r²SCAN gives Cu$_{2}$Mg Laves phase (spin-orbit: if heavy) an electrical resistivity of a square nanowire 8 nm wide at 300 K (r2SCAN, with any SOC correction) of 14.8 uOhm cm.